First-principles data

Task: estimate the r2SCAN+rVV10 result for a-SiZrON (38.9 at.% Si, 2.9 at.% Zr, 7.6 at.% O and 50.7 at.% N) (remark: a learned potential made the glass).
Answer: harmonic specific heat at 500 K 0.883 J/(g K) and harmonic specific heat at 600 K 0.947 J/(g K)

Q: What does r2SCAN+rVV10 give for a-Ge–As–Te–S (11 at.% Ge, 30 at.% As, 43 at.% Te and 16 at.% S) (remark: a learned potential made the glass)?
A: The harmonic specific heat at 100 K is 0.196 J/(g K), the harmonic specific heat at 150 K is 0.230 J/(g K), the harmonic specific heat at 200 K is 0.247 J/(g K), the harmonic specific heat at 250 K is 0.256 J/(g K), the harmonic specific heat at 300 K is 0.262 J/(g K) and the harmonic specific heat at 400 K is 0.267 J/(g K).

Q: What does r2SCAN+rVV10 give for a-AlMgYON (22.3 at.% Al, 12.7 at.% Mg, 8.8 at.% Y, 50 at.% O and 6.2 at.% N) (remark: a learned potential made the glass)?
A: The harmonic specific heat at 100 K is 0.225 J/(g K), the harmonic specific heat at 150 K is 0.375 J/(g K), the harmonic specific heat at 200 K is 0.502 J/(g K), the harmonic specific heat at 250 K is 0.601 J/(g K), the harmonic specific heat at 300 K is 0.676 J/(g K) and the harmonic specific heat at 400 K is 0.776 J/(g K).

Task: estimate the r2SCAN+rVV10 result for amorphous Ag21Sb7S72 (remark: a learned potential made the glass).
Answer: harmonic specific heat at 100 K 0.277 J/(g K), harmonic specific heat at 150 K 0.342 J/(g K), harmonic specific heat at 200 K 0.380 J/(g K), harmonic specific heat at 250 K 0.403 J/(g K), harmonic specific heat at 300 K 0.418 J/(g K) and harmonic specific heat at 400 K 0.434 J/(g K)

Task: estimate the r2SCAN+rVV10 result for amorphous gallium germanium silicon oxide (Ge/(Ga+Ge+Si) = 0.28, Si/(Ga+Ge+Si) = 0.2) (remark: a learned potential made the glass).
Answer: harmonic specific heat at 100 K 0.217 J/(g K), harmonic specific heat at 150 K 0.323 J/(g K), harmonic specific heat at 200 K 0.407 J/(g K), harmonic specific heat at 250 K 0.474 J/(g K), harmonic specific heat at 300 K 0.527 J/(g K) and harmonic specific heat at 400 K 0.600 J/(g K)

Task: estimate the r2SCAN+rVV10 result for a-Si0.597N0.403:H (28 at.% H, 2.331 g/cc) (remark: a learned potential made the glass).
Answer: harmonic specific heat at 100 K 0.238 J/(g K), harmonic specific heat at 150 K 0.407 J/(g K), harmonic specific heat at 200 K 0.561 J/(g K), harmonic specific heat at 250 K 0.696 J/(g K), harmonic specific heat at 300 K 0.810 J/(g K) and harmonic specific heat at 400 K 0.981 J/(g K)

Q: What does r2SCAN+rVV10 give for a-ZTO (Zn:Sn = 64:36) (remark: a learned potential made the glass)?
A: The harmonic specific heat at 500 K is 0.503 J/(g K) and the harmonic specific heat at 600 K is 0.517 J/(g K).